Computed values

FeNa₃S₃ (space group #14)
functional: r²SCAN
convex hull distance ΔE_hull: 0.0 meV per atom
atomisation energy per atom: 3.51 eV atom⁻¹
ρ: 2.40 g/cm^3

Pa₂Li₃KSe₆ (space group #12)
functional: r²SCAN+rVV10
convex hull distance ΔE_hull: 71 meV per atom
atomisation energy per atom: 4.47 eV atom⁻¹
ρ: 5.34 g/cm^3
energy of formation including the spin-orbit interaction: -1.496 eV atom⁻¹